First-principles data

[HSE] trigonal Rb3HgMn2Br9 (P-3m1): sizes of the largest moments within atomic spheres (Mn) = 4.51 μB
[HSE] tetragonal FeNpTiO6 (P4_2nm): sizes of the largest moments within atomic spheres (Fe) = 4.10 μB, sizes of the largest moments within atomic spheres (Np) = 1.73 μB, sizes of the largest moments within atomic spheres (O) = 0.12 μB
[HSE] monoclinic nickel trifluoride (C2/m): sizes of the largest moments within atomic spheres (Ni) = 0.87 μB
[HSE] rhombohedral Ni2CoFe3(PO4)6 (R3): sizes of the largest moments within atomic spheres (Fe) = 3.95 μB, sizes of the largest moments within atomic spheres (Co) = 3.09 μB, sizes of the largest moments within atomic spheres (Ni) = 1.76 μB